Calculated properties

HSE06, with r²SCAN's spin-orbit correction predicts that InSiTe₃ (R-3) (light: sun, lifetime: 1, gap: HSE06, bands: semilocal) has a calculated energy gap of the cell's light-absorbing material of 1.15 eV.